formula & space group & system & method & remark & result \\
\hline
Ba3P2Se8 & P-3m1 & - & r²SCAN+rVV10 & - & electron effective mass in the ab plane 0.30 m0; electron effective mass along c 0.60 m0 \\
Sr2Pt3GaAl4 & P-4m2 & - & r²SCAN & - & bulk elastic modulus 96 GPa \\
Sc6Se2S & P21/c & (010) surface plane, Se-terminated, with Sc beneath & r²SCAN & - & E_vac − EF 2.89 eV \\
K4ZnAs2 & R-3m & - & r²SCAN+rVV10 & - & CBM effective mass 0.27 m0 \\
Cu2GeTeSe2 & Imm2 & - & r²SCAN & - & solar-weighted absorptance of an optically thick sample 64 %; luminous transmittance T_lum for a 10 nm thin film 47 %; width of the hyperbolic region 0.00 eV; average imaginary part of the interband relative permittivity (800–2500 nm) 8.7 \\
ZrTi2NiPd3As4 & Pm & - & r²SCAN & - & magnitude of the Ni quadrupole coupling constant 9.02 MHz; highest zero-field quadrupole resonance frequency of the Ni nuclei 4.77 MHz \\
BaCa2MgNi & P4/mmm & - & r²SCAN & - & formation energy from the elements -0.01 eV/atom \\
MgZr2Sn & I4/mmm & - & PBEsol & without LO-TO splitting & ω_max(Γ) 281 cm⁻¹ \\
FeAl3Si2 & Pbcn & Ga substituting for Al (10-fold site), 1 in 12 & HSEsol & - & DOS near EF (about ±0.4 eV) 0.214 states/eV per atom \\
FeB2O4 & C2/c & neutral V_O defect (4-fold site), 28 atoms/cell & LC-ωPBE & not the ground state & calculated max. energy gap near EF 6.409 eV; calculated HOMO-LUMO energy gap ΔEHL 6.409 eV; total spin moment ms of the cell 14 Bohr magnetons; maximum site-projected spin moment 3.559 Bohr magnetons \\
LiHfCoGe & F-43m & same cell size and shape as LiHfIrGe & HSE06 & - & calculated bandgap energy 1.58 eV \\
ScMgHfAg & P4mm & - & r²SCAN & - & absorption cross section per particle volume (C_abs/V) for a small sphere immersed in water, 400 to 700 nm 17 μm²/μm³; absorption cross section per particle volume (C_abs/V) for a small sphere immersed in water, 700 to 1350 nm 4.2 μm²/μm³ \\
chalcopyrite MgSiN2 & I-42d & at 600 K & r²SCAN & - & phonon frequency at 50% of cumulative κ_lat (grain size 100 nm) 186 cm⁻¹; phonon frequency at 90% of cumulative κ_lat (grain size 100 nm) 392 cm⁻¹ \\
Sn2SF2 & C2/m & - & r²SCAN+rVV10 & - & Pugh's ratio B/G 1.56; longitudinal sound velocity vL 2.92 km s⁻¹; shear-wave speed cs 1.72 km s⁻¹; average acoustic velocity 1.90 km s⁻¹; Debye characteristic temperature 208 K; minimum lattice thermal conductivity 0.48 W/(m K) \\
TaAs & I41md & uniaxially strained by +1% along [100] & PET-OMat-S (machine-learned potential) & - & E_strain 0.984 meV per atom; σ_uniaxial (tensile > 0) 1.754 GPa \\
Ba3Sc2TeO9 & P63mc & hole carriers & HSE06 + spin-orbit coupling & - & thermopower at 900 K for a doping level of 1e+18 cm⁻³ 825 μV K⁻¹; thermopower at 900 K for a doping level of 1e+19 cm⁻³ 627 μV K⁻¹; thermopower at 900 K for a doping level of 1e+20 cm⁻³ 430 μV K⁻¹; thermopower at 900 K for a doping level of 1e+21 cm⁻³ 240 μV K⁻¹ \\